Computed values

Compound	Symmetry	Theory	Remark	Net magnetic moment [μB per atom]
V₄AlSn	P4/mmm	r²SCAN	-	0.00
La₂PtSi₂	C2/m	r²SCAN	the magnetic order is undecided	0.06
Tl₂Cu₃(SeO₃)₆	P-1	r²SCAN+U	-	0.00
Mn₄Nb₂O₉	P-3c1	r²SCAN+U	-	0.00
NaTi₂SnB₃	P-3m1	r²SCAN	-	0.00
SrGdCrO₄	I4mm	r²SCAN+U	-	0.00
Cr₄Te₅	I4/m	r²SCAN	-	1.56
Cs₃Ag₂CuF₉	C2/m	r²SCAN+U	-	0.00
RbCuPuBr₆	C2/c	r²SCAN+U+rVV10	-	0.44
NaCaMn₃Si₅O₁₄(OH)	P-1	r²SCAN+U	-	0.00
HfMoCo₄	F-43m	r²SCAN	-	1.25
Gd2CCl	R-3m	r²SCAN	-	3.66